First-principles data

r²SCAN predicts that Hf2ZrRu in P4/mmm has an energy above hull of 65 meV/atom, a cohesive energy of 6.56 eV/atom, a states at Fermi level of 0.83 per eV per atom, an unenhanced Sommerfeld coefficient of 7.88 mJ/(mol K²), a density of 11.59 g/cm³ and a formation energy with spin-orbit coupling of -0.385 eV/atom.

r²SCAN gives Ca3V2O3S4 in P63 a vibrational entropy (50 K) of 25 J/(mol K), a vibrational entropy (100 K) of 90 J/(mol K), a vibrational entropy (200 K) of 216 J/(mol K), a vibrational entropy (298 K) of 312 J/(mol K), a vibrational entropy (600 K) of 502 J/(mol K) and a vibrational entropy (1000 K) of 649 J/(mol K).